Calculated properties

When Ti3CrCo2 (space group P4/mmm) is calculated with r2SCAN, the hull distance is 27 meV per atom, the E_coh per atom is 4.74 eV per atom, the electronic DOS g(EF) is 0.61 per eV per atom, the band value of the electronic specific heat coefficient is 8.58 mJ/(mol K²) and the ρ is 6.36 g/cm3. We ran r2SCAN on SrPdP (space group P-6m2, No. 187) and found that its hull distance is 0.0 meV per atom, its E_coh per atom is 4.21 eV per atom, its electronic DOS g(EF) is 0.40 per eV per atom, its band value of the electronic specific heat coefficient is 2.82 mJ/(mol K²) and its ρ is 5.65 g/cm3. We ran r2SCAN on La2Pd2Cu (space group Immm, No. 71) and found that its hull distance is 68 meV per atom, its E_coh per atom is 4.61 eV per atom, its electronic DOS g(EF) is 0.75 per eV per atom, its band value of the electronic specific heat coefficient is 8.85 mJ/(mol K²) and its ρ is 8.26 g/cm3. When Fe3Co5 (space group Cmmm, No. 65) is calculated with r2SCAN, the hull distance is 15 meV per atom, the E_coh per atom is 4.85 eV per atom, the electronic DOS g(EF) is 0.68 per eV per atom, the band value of the electronic specific heat coefficient is 12.72 mJ/(mol K²) and the ρ is 8.49 g/cm3. When MgFe3P2 (space group C2/m, No. 12) is calculated with r2SCAN, the hull distance is 83 meV per atom, the E_coh per atom is 4.11 eV per atom, the electronic DOS g(EF) is 0.35 per eV per atom, the band value of the electronic specific heat coefficient is 4.98 mJ/(mol K²) and the ρ is 5.42 g/cm3. When Ca5Bi2As2 (space group Cmce, No. 64) is calculated with r2SCAN+rVV10, the hull distance is 44 meV per atom, the E_coh per atom is 3.63 eV per atom, the electronic DOS g(EF) is 0.38 per eV per atom, the band value of the electronic specific heat coefficient is 8.01 mJ/(mol K²), the ρ is 4.92 g/cm3 and the formation enthalpy with spin-orbit coupling is -1.171 eV per atom. When Sc3IrAl3Si2 (space group P-62m, No. 189) is calculated with r2SCAN, the hull distance is 0.0 meV per atom, the E_coh per atom is 5.30 eV per atom, the electronic DOS g(EF) is 0.28 per eV per atom, the band value of the electronic specific heat coefficient is 5.85 mJ/(mol K²), the ρ is 5.02 g/cm3 and the formation enthalpy with spin-orbit coupling is -0.926 eV per atom. When Zr4Ti2Sn3C3 (space group C2/c) is calculated with r2SCAN, the hull distance is 24 meV per atom, the E_coh per atom is 6.23 eV per atom, the electronic DOS g(EF) is 0.39 per eV per atom, the band value of the electronic specific heat coefficient is 11.0 mJ/(mol K²), the ρ is 6.93 g/cm3 and the formation enthalpy with spin-orbit coupling is -0.830 eV per atom. When YZnAl (space group P-6m2, No. 187) is calculated with r2SCAN, the hull distance is 0.0 meV per atom, the E_coh per atom is 3.58 eV per atom, the electronic DOS g(EF) is 0.61 per eV per atom, the band value of the electronic specific heat coefficient is 4.35 mJ/(mol K²) and the ρ is 4.88 g/cm3. We ran r2SCAN on C14 VBe2 and found that its hull distance is 0.0 meV per atom, its E_coh per atom is 4.34 eV per atom, its electronic DOS g(EF) is 0.53 per eV per atom, its band value of the electronic specific heat coefficient is 3.75 mJ/(mol K²) and its ρ is 3.94 g/cm3. Experimentally, VBe2 (P63/mmc) has a density of 3.8 g/cm³ (specific gravity). When hexagonal vanadium disilicide (VSi2) is calculated with r2SCAN, the hull distance is 0.0 meV per atom, the E_coh per atom is 5.13 eV per atom, the electronic DOS g(EF) is 0.52 per eV per atom, the band value of the electronic specific heat coefficient is 3.69 mJ/(mol K²) and the ρ is 4.75 g/cm3. In the lab, it shows a Sommerfeld coefficient of 6.06 mJ/(mol K²) (low-temperature specific heat) and a density of 4.66 g/cm³ (X-ray). When YSc6Se8 (space group Fm-3m, No. 225) is calculated with r2SCAN, the hull distance is 24 meV per atom, the E_coh per atom is 5.15 eV per atom, the electronic DOS g(EF) is 0.45 per eV per atom, the band value of the electronic specific heat coefficient is 15.9 mJ/(mol K²) and the ρ is 5.03 g/cm3. When Ba4CuZn3 (space group Pmm2) is calculated with r2SCAN, the hull distance is 38 meV per atom, the E_coh per atom is 2.18 eV per atom, the electronic DOS g(EF) is 1.03 per eV per atom, the band value of the electronic specific heat coefficient is 19.36 mJ/(mol K²) and the ρ is 4.92 g/cm3. When Hf2VFeAl2 (space group Amm2, No. 38) is calculated with r2SCAN, the hull distance is 54 meV per atom, the E_coh per atom is 5.22 eV per atom, the electronic DOS g(EF) is 0.69 per eV per atom, the band value of the electronic specific heat coefficient is 9.78 mJ/(mol K²), the ρ is 8.77 g/cm3 and the formation enthalpy with spin-orbit coupling is -0.346 eV per atom. When Ta4V2C3S3 (space group C2/c) is calculated with r2SCAN, the hull distance is 147 meV per atom, the E_coh per atom is 6.93 eV per atom, the electronic DOS g(EF) is 0.37 per eV per atom, the band value of the electronic specific heat coefficient is 10.6 mJ/(mol K²), the ρ is 10.16 g/cm3 and the formation enthalpy with spin-orbit coupling is -0.847 eV per atom. We ran r2SCAN+rVV10 on Ba2CrTiSe6 (space group P-3m1, No. 164) and found that its hull distance is 41 meV per atom, its E_coh per atom is 4.49 eV per atom, its electronic DOS g(EF) is 0.71 per eV per atom, its band value of the electronic specific heat coefficient is 16.8 mJ/(mol K²) and its ρ is 5.58 g/cm3.